First-principles data

## niobium trifluoride [Ibam, orthorhombic]
DFT-r2SCAN results
unit cell volume (16 atoms): 277.9 Å³

## ScAlN₂ [Pmc2₁, orthorhombic]
DFT (LDA) results
volume of the unit cell: 90.57 Å³
number of formula units Z: 2

## InAlTe3 [Cm]
DFT-r2SCAN results
cell volume V: 794.2 Å³
number of formula units Z: 4

## B3 aluminium phosphide
GFN1-xTB (tight binding) results
conventional cell volume: 172.0 Å³
number of formula units Z: 4
volume per atom: 21.50 Å³